First-principles data

When a substitutional S impurity at the Se site (site 7 of 8) in triclinic MoWTa₂Se₈ [P1, No. 1] (sublattice concentration 1/16) is calculated with HSE12 (remark: doubtful: the cells may differ in a second way, such as a distortion that only some of them made, so their differences needn't come from the stated change), the N(E) within ~0.4 eV of EF is 0.148 states/eV per atom.
We ran r²SCAN on Ce3AgGeS7 [P63] (at 300 K) and found that its lattice thermal conductivity κL of an individual 100 nm crystallite along the a axis is 0.98 W/(m·K), its lattice thermal conductivity along the b axis within a single 100 nm grain is 0.98 W/(m·K) and its κL ∥ c (within one 100 nm grain) is 2.1 W/(m·K).
When tetragonal Mo₄W₅Nb [P4/mmm, No. 123] is calculated with r²SCAN, the rigidity modulus is 133 GPa, the E is 345 GPa, the transverse contraction ratio is 0.30, the density ρ is 14.5 g/cc, the bulk modulus (K) is 286 GPa and the universal anisotropy index (5G_V/GR + KV/KR − 6) is 0.13.
We ran r2SCAN+rVV10 on monoclinic Re₂CdHgO₈ [C2/m, No. 12] and found that its in-plane me* is 3.5 m_0, its DOS effective mass md* of the conduction band is 3.2 m_0, its CB effective density of states at 300 K is 1.4e+20 per cm³, its energy separation between the two lowest conduction bands is 0.00 eV, its hole eff. mass is 3.7 m_0 and its in-plane mh* is 2.5 m_0.
When Ca2ZnMoO6 [R3] (at 300 K) is calculated with r²SCAN, the frequency below which phonons contribute 50% of κL in 100 nm grains is 73 cm^-1 and the frequency below which phonons contribute 90% of κL in 100 nm grains is 213 cm^-1.
When a Ge/SiGe (Ge fraction 0.4375) heterostructure, (001) orientation, at the in-plane lattice constant of Ge is calculated with HSE06+SOC, the barrier height for electrons going from Ge to Si₀.₅₆₂₅Ge₀.₄₃₇₅ is -0.395 eV, the barrier height for holes going from Ge to Si₀.₅₆₂₅Ge₀.₄₃₇₅ is 0.329 eV, the computed Eg(Ge) is 0.716 eV and the computed Eg(Si₀.₅₆₂₅Ge₀.₄₃₇₅) is 0.649 eV.
When hexagonal beryllia [P6₃/m, No. 176] (at a temperature of 300 K) is calculated with r²SCAN, the median velocity of phonons carrying heat along the best-conducting direction is 5.0 km s⁻¹ and the median lifetime of phonons carrying heat along the best-conducting direction is 14 ps.
We ran SG4 on orthorhombic Ru₄Nb₃TaLa₂ [C222, No. 21] and found that its N(E) within ~0.2 eV of EF is 0.784 states/eV per atom.
We ran r2SCAN with HSE06 band edges on Ba on K's site in K4SnO4 [P-1] (site 2i at 0.26 0.91 0.33, in the growth that favours it most) (remark: further charges may be stable) and found that its E_f(q = +1, EF = E_VBM) is -2.67 eV.
We ran GGA-PBEsol on tetragonal TaHf₂AlO₈ [I-42m, No. 121] and found that its computed bandgap energy is 3.59 eV.
We ran r2SCAN+rVV10 on SiAlOxNy glass (Si:Al = 59:41, O:N = 53:47) (remark: a learned potential made the glass) and found that its k_min(300 K) in the Cahill-Pohl model is 1.5 W/(m·K), its Cahill–Pohl κ_min in the high-temperature limit is 2.0 W/(m·K), its longitudinal sound velocity vl is 8.65 km s⁻¹ and its transverse sound velocity vt is 4.90 km s⁻¹.
When C on O's site in rutile GeO2 [P42/mnm] is calculated with DD-RSH-CAM (remark: further charges may be stable), the acceptor ionization energy (0/1-) is 3.14 eV and the acceptor level (0/1-) below Ec is 2.06 eV.